Simulation summary

Compound; Symmetry; Functional; Volume [Å3/atom]
chalcopyrite InLiTe2; I-42d; r2SCANh; 33.1